Ta5Ru6Cu (Immm) by r2SCAN → convex hull distance ΔE_hull 6 meV atom⁻¹, atomization energy per atom 7.17 eV/atom, N(EF) 0.55 per eV per atom, γ_band 15.5 mJ/(mol K²), calculated density 14.34 g/cm^3, energy of formation including the spin-orbit interaction -0.387 eV/atom
MnAl2Te4 (#82) by r2SCAN+rVV10 → constant-volume heat capacity at 50 K 70.0 J/(mol K), constant-volume heat capacity at 100 K 114.8 J/(mol K), constant-volume heat capacity at 200 K 151.9 J/(mol K), constant-volume heat capacity at 298 K 163.1 J/(mol K), constant-volume heat capacity at 600 K 171.5 J/(mol K), constant-volume heat capacity at 1000 K 173.6 J/(mol K)
HgAsP (Cm) by r2SCAN+rVV10 → convex hull distance ΔE_hull 41 meV atom⁻¹, atomization energy per atom 2.41 eV/atom, N(EF) 0.16 per eV per atom, γ_band 1.14 mJ/(mol K²), calculated density 7.45 g/cm^3, energy of formation including the spin-orbit interaction 0.031 eV/atom
V5GaSi2 (I4/mcm) by r2SCAN → convex hull distance ΔE_hull 37 meV atom⁻¹, atomization energy per atom 4.92 eV/atom, N(EF) 0.40 per eV per atom, γ_band 7.52 mJ/(mol K²), calculated density 5.94 g/cm^3
Ta2VFe3 (R-3m) by r2SCAN → convex hull distance ΔE_hull 8 meV atom⁻¹, atomization energy per atom 5.89 eV/atom, N(EF) 0.76 per eV per atom, γ_band 10.80 mJ/(mol K²), calculated density 11.73 g/cm^3, energy of formation including the spin-orbit interaction -0.134 eV/atom
BaCaCuO3 (#12) by r2SCAN → lattice vibrational entropy at 50 K 9.6 J/(mol K), lattice vibrational entropy at 100 K 39.0 J/(mol K), lattice vibrational entropy at 200 K 99.6 J/(mol K), lattice vibrational entropy at 298 K 147.6 J/(mol K), lattice vibrational entropy at 600 K 243.6 J/(mol K), lattice vibrational entropy at 1000 K 318.0 J/(mol K)
Ba6Re2ON6 (#148) by r2SCAN → lattice vibrational entropy at 50 K 76 J/(mol K), lattice vibrational entropy at 100 K 206 J/(mol K), lattice vibrational entropy at 200 K 392 J/(mol K), lattice vibrational entropy at 298 K 518 J/(mol K), lattice vibrational entropy at 600 K 758 J/(mol K), lattice vibrational entropy at 1000 K 944 J/(mol K)
GaAl2N2As (P21) by r2SCAN → lowest zone-centre optic mode frequency (negative when imaginary) 125.2 cm-1, mean linear thermal expansivity at 300 K 3.936 ppm/K, heat-capacity-weighted average of the mode Grüneisen parameters at 300 K 0.761, isobaric heat capacity Cp at T = 300 K 112.32 J/(mol K), absolute entropy at 298.15 K 105.24 J/(mol K)
Mg4AuZn3 (#166) by r2SCAN → convex hull distance ΔE_hull 78 meV atom⁻¹, atomization energy per atom 2.05 eV/atom, N(EF) 0.29 per eV per atom, γ_band 5.44 mJ/(mol K²), calculated density 5.88 g/cm^3, energy of formation including the spin-orbit interaction -0.224 eV/atom
PtIr2 (#164) by PET-OMAD-S (machine-learned potential) → absolute entropy at 298.15 K 108.06 J/(mol K)
Sr2Pd12P7 (P-3) by r2SCAN → convex hull distance ΔE_hull 24 meV atom⁻¹, atomization energy per atom 4.33 eV/atom, N(EF) 0.54 per eV per atom, γ_band 26.7 mJ/(mol K²), calculated density 8.22 g/cm^3
Ca2GaN (#63) by r2SCAN → convex hull distance ΔE_hull 56 meV atom⁻¹, atomization energy per atom 3.72 eV/atom, N(EF) 0.31 per eV per atom, γ_band 2.88 mJ/(mol K²), calculated density 3.35 g/cm^3
AgSnGe2Se4 (#42) by r2SCAN → convex hull distance ΔE_hull 73 meV atom⁻¹, atomization energy per atom 3.22 eV/atom, N(EF) 0.31 per eV per atom, γ_band 5.92 mJ/(mol K²), calculated density 6.17 g/cm^3, energy of formation including the spin-orbit interaction -0.219 eV/atom
ZnV2Se4 (#12), biaxially strained by +1.5% in the (001) plane by PBEsol+DMFT → γel 26.747 mJ/(mol K²)
La6RuBi2 (#189) by r2SCAN+rVV10 → convex hull distance ΔE_hull 50 meV atom⁻¹, atomization energy per atom 4.81 eV/atom, N(EF) 0.75 per eV per atom, γ_band 16.02 mJ/(mol K²), calculated density 7.84 g/cm^3, energy of formation including the spin-orbit interaction -0.673 eV/atom
CaSn2O5 (#63) by r2SCAN → constant-volume heat capacity at 50 K 21.6 J/(mol K), constant-volume heat capacity at 100 K 61.6 J/(mol K), constant-volume heat capacity at 200 K 121.6 J/(mol K), constant-volume heat capacity at 298 K 153.6 J/(mol K), constant-volume heat capacity at 600 K 185.6 J/(mol K), constant-volume heat capacity at 1000 K 194.4 J/(mol K)
ScTa2NbC4 (P2/m) by r2SCAN → convex hull distance ΔE_hull 1 meV atom⁻¹, atomization energy per atom 7.89 eV/atom, N(EF) 0.27 per eV per atom, γ_band 5.12 mJ/(mol K²), calculated density 10 g/cm^3, energy of formation including the spin-orbit interaction -0.782 eV/atom
TiVSe4 (#10) by r2SCAN+rVV10 → convex hull distance ΔE_hull 11 meV atom⁻¹, atomization energy per atom 4.51 eV/atom, N(EF) 0.29 per eV per atom, γ_band 4.14 mJ/(mol K²), calculated density 5.42 g/cm^3
Ni3AgSn2Sb(010) surface (#8), 6.2 Å thin film by PBEsol+DMFT → γel 9.695 mJ/(mol K²)
Nb2PtGa3 (#194) by r2SCAN → convex hull distance ΔE_hull 0.0 meV atom⁻¹, atomization energy per atom 5.08 eV/atom, N(EF) 0.25 per eV per atom, γ_band 3.48 mJ/(mol K²), calculated density 10.54 g/cm^3, energy of formation including the spin-orbit interaction -0.561 eV/atom
Y2Zn15Ga2 (#166) by r2SCAN → convex hull distance ΔE_hull 11 meV atom⁻¹, atomization energy per atom 2.17 eV/atom, N(EF) 0.21 per eV per atom, γ_band 9.5 mJ/(mol K²), calculated density 7.24 g/cm^3
Cr3CoN (#63) by r2SCAN → convex hull distance ΔE_hull 238 meV atom⁻¹, atomization energy per atom 4.10 eV/atom, N(EF) 0.68 per eV per atom, γ_band 8.00 mJ/(mol K²), calculated density 6.89 g/cm^3
Ba4Cu3ScO9 (#223) by r2SCAN → constant-volume heat capacity at 50 K 68 J/(mol K), constant-volume heat capacity at 100 K 180 J/(mol K), constant-volume heat capacity at 200 K 309 J/(mol K), constant-volume heat capacity at 298 K 360 J/(mol K), constant-volume heat capacity at 600 K 406 J/(mol K), constant-volume heat capacity at 1000 K 416 J/(mol K)
La4Al2S (C2/m) by r2SCAN → convex hull distance ΔE_hull 89 meV atom⁻¹, atomization energy per atom 4.58 eV/atom, N(EF) 0.76 per eV per atom, γ_band 12.46 mJ/(mol K²), calculated density 4.97 g/cm^3
Cs2CrBr6 (Fm-3m) by r2SCAN+U+rVV10 → convex hull distance ΔE_hull 64 meV atom⁻¹, N(EF) 1.05 per eV per atom, γ_band 22.23 mJ/(mol K²), calculated density 4.51 g/cm^3
Ba3PaRu2O9 (#164) by r2SCAN → convex hull distance ΔE_hull 21 meV atom⁻¹, atomization energy per atom 6.01 eV/atom, N(EF) 0.12 per eV per atom, γ_band 4.2 mJ/(mol K²), calculated density 7.70 g/cm^3, energy of formation including the spin-orbit interaction -2.644 eV/atom
Zr3Ti2Zn (#123) by PBEsol+DMFT → γel 25.890 mJ/(mol K²)
V6CrGe (#38) by r2SCAN → convex hull distance ΔE_hull 66 meV atom⁻¹, atomization energy per atom 4.56 eV/atom, N(EF) 1.01 per eV per atom, γ_band 18.96 mJ/(mol K²), calculated density 6.87 g/cm^3
TiZn2Al (#123) by r2SCAN → convex hull distance ΔE_hull 0.0 meV atom⁻¹, atomization energy per atom 3.16 eV/atom, N(EF) 0.35 per eV per atom, γ_band 3.32 mJ/(mol K²), calculated density 5.79 g/cm^3
FePd4Au3 (#123) by r2SCAN → convex hull distance ΔE_hull 0.0 meV atom⁻¹, atomization energy per atom 4.06 eV/atom, N(EF) 0.31 per eV per atom, γ_band 5.84 mJ/(mol K²), calculated density 14.25 g/cm^3, energy of formation including the spin-orbit interaction -0.146 eV/atom
Rb3MnO3 (P21/c) by r2SCAN+U → constant-volume heat capacity at 50 K 57.4 J/(mol K), constant-volume heat capacity at 100 K 100.1 J/(mol K), constant-volume heat capacity at 200 K 137.9 J/(mol K), constant-volume heat capacity at 298 K 154.0 J/(mol K), constant-volume heat capacity at 600 K 168.7 J/(mol K), constant-volume heat capacity at 1000 K 172.2 J/(mol K)
TlHgAuTe2 (#13) by r2SCAN+rVV10 → convex hull distance ΔE_hull 55 meV atom⁻¹, atomization energy per atom 2.53 eV/atom, N(EF) 0.03 per eV per atom, γ_band 0.30 mJ/(mol K²), calculated density 9.06 g/cm^3, energy of formation including the spin-orbit interaction -0.118 eV/atom